[PBEsol] monoclinic EuS2 (P21/c): unit cell volume = 244.8 Å³, number of formula units Z = 4, volume per atom = 20.40 Å³
[r²SCAN+D3(BJ)] Ba2P2O7 (C2/m): cell volume (Z = 2) = 362.3 Å³
[PBEsol] orthorhombic Al3PtNi2 (Cmmm): conventional cell volume (Z = 2) = 151.9 Å³
[HISS+SOC] monoclinic PtVGe (P21/m): cell volume V (Z = 2) = 84.73 Å³
[r²SCAN] cubic Mo2Hf (Fd-3m): cell volume (24 atoms) = 429.6 Å³
[MACE-MPA-0+D3(BJ) (machine-learned potential)] cubic AlCoVTi (F-43m): cell volume V = 204.9 Å³, number of formula units Z = 4
[RPBE] PbCd2S3 (Imm2): unit cell volume = 363.9 Å³, number of atoms in the cell = 12
[MS-B86bl] tetragonal Sr2Pd4As3Pb (P-4m2): unit-cell volume = 211.2 Å³, number of atoms in the cell = 10
[PET-MAD-S 1.6+D3(BJ) (machine-learned potential)] trigonal BAl2P3 (P3m1): unit cell volume (Z = 1) = 104.2 Å³
[PET-OMAD-S (machine-learned potential)] Sc3Pd2Al4 (P-6): volume of the conventional unit cell = 158.0 Å³, number of formula units Z = 1, volume per atom = 17.55 Å³
[r²SCAN] tetragonal Li2NaAsS4 (I-42m): conventional cell volume (16 atoms) = 336.2 Å³, volume per atom = 21.01 Å³
[MACE-MPA-0 (machine-learned potential)] orthorhombic WHfO5 (Pmn21): volume of the unit cell (14 atoms) = 206.3 Å³
[HSEsol] tetragonal HfHgCu2Te4 (P-42m): volume of the unit cell (Z = 1) = 231.3 Å³
[r²SCAN+rVV10] MnGeO2 (P4/nmm): conventional cell volume (Z = 2) = 106.1 Å³, volume per atom = 13.27 Å³
[PET-OMat-S (machine-learned potential)] cubic Ga4ZnMgO8 (F-43m): unit cell volume (56 atoms) = 606.1 Å³
[WC] monoclinic Rb2Se5 (C2/m): cell volume (14 atoms) = 424.8 Å³
[r²SCAN] cubic VTl3Se4 (I-43m): unit-cell volume = 479.2 Å³, number of atoms in the cell = 16
[HSE06] tetragonal PtTm2N2 (I4/mmm): unit cell volume (10 atoms) = 141.9 Å³, volume per atom = 14.19 Å³
[PBE+D3(BJ)] monoclinic PtTiS4 (P2/m): conventional cell volume = 109.0 Å³, number of formula units Z = 1
[r²SCAN] trigonal Sn2AgPd2 (P-3m1): cell volume V (5 atoms) = 98.66 Å³
[HSE06] tetragonal TiHf2Al (P4/mmm): cell volume V (4 atoms) = 78.09 Å³, volume per atom = 19.52 Å³
[r²SCAN+U+rVV10] hexagonal vanadium(III) iodide (P63/mcm): unit cell volume = 286.8 Å³, number of formula units Z = 2, volume per atom = 35.85 Å³
[r²SCAN+rVV10] LiLuSn2Se4 (Cmmm): unit cell volume (16 atoms) = 398.4 Å³
[r²SCAN+rVV10] tetragonal K2Rb5Te3 (I4/mmm): unit-cell volume (Z = 4) = 2104 Å³